rhombohedral Mn₂PtAuSb₂ (R3m) by DFT-r2SCAN => C11 150 GPa, C12 82.1 GPa, C13 74.6 GPa, C33 155 GPa, C44 27.8 GPa, C14 -10.1 GPa
Ba2ZnF6 (Cmce) by DFT-r2SCAN => C11 95.5 GPa, C12 57.2 GPa, C13 57.1 GPa, C22 102 GPa, C23 51.6 GPa, C33 101 GPa